{"formula": "NbO(PO₄)", "sg": "Pna2₁", "xc": "r2SCAN", "peak electromechanical coupling k² of the shear thickness mode [%]": 0.2, "largest effective transverse piezoelectric coefficient of a clamped film [C m⁻²]": 0.42, "highest figure of merit for piezoelectric energy harvesting [GPa]": 0.36}
{"formula": "Ga₈SbAs₇", "sg": "F-43m", "xc": "r2SCAN", "peak electromechanical coupling k² of the shear thickness mode [%]": 1.0, "largest effective transverse piezoelectric coefficient of a clamped film [C m⁻²]": 0.27, "highest figure of merit for piezoelectric energy harvesting [GPa]": 0.6}
{"formula": "Al₂SbAs", "sg": "P-4m2", "xc": "r²SCAN+rVV10 and r²SCAN", "peak electromechanical coupling k² of the shear thickness mode [%]": 0.2, "largest effective transverse piezoelectric coefficient of a clamped film [C m⁻²]": 0.09, "highest figure of merit for piezoelectric energy harvesting [GPa]": 0.1}
{"formula": "Ba₄Nb₂TeO₁₂", "sg": "R3m", "xc": "r2SCAN", "peak electromechanical coupling k² of the shear thickness mode [%]": 16.1, "largest effective transverse piezoelectric coefficient of a clamped film [C m⁻²]": 2.05, "highest figure of merit for piezoelectric energy harvesting [GPa]": 12.1}